crystal	space group	theory	ρλ product along the least favorable axis [×10⁻¹⁶ Ω m²]
orthorhombic NiRh4Zn3	Pmmm, orthorhombic	r2SCAN	33.0